RbAu3Tl4 (P4/mmm) | DFT-r2SCAN | electrons per atom (filled shells, Tl 6p) 1.7 | band centre from the Fermi level (filled shells, Tl 6p) -3.18 eV
tetragonal Hf2 O5 S2 Y2 (I4/mmm) | DFT-r2SCAN | electrons per atom (filled shells, Y 4d) 1.5 | band centre from the valence band top (filled shells, Y 4d) -3.42 eV | electrons per atom (filled shells, Hf 5d) 1.8 | band centre from the valence band top (filled shells, Hf 5d) -4.70 eV | electrons per atom (filled shells, O 2p) 4.9 | band centre from the valence band top (filled shells, O 2p) -3.86 eV
hexagonal Mg2 Mn1 Ni3 (P63/mmc) | DFT-r2SCAN | electrons per atom (filled shells, Mn 3d) 5.8 | band centre from the Fermi level (filled shells, Mn 3d) -2.76 eV | electrons per atom (filled shells, Ni 3d) 9.0 | band centre from the Fermi level (filled shells, Ni 3d) -1.84 eV
tetragonal Ni9 Ti2 Zn1 (P4/mmm) | DFT-r2SCAN | electrons per atom (filled shells, Ti 3d) 3.0 | band centre from the Fermi level (filled shells, Ti 3d) -2.73 eV | electrons per atom (filled shells, Ni 3d) 8.9 | band centre from the Fermi level (filled shells, Ni 3d) -2.05 eV | electrons per atom (filled shells, Zn 3d) 10 | band centre from the Fermi level (filled shells, Zn 3d) -7.20 eV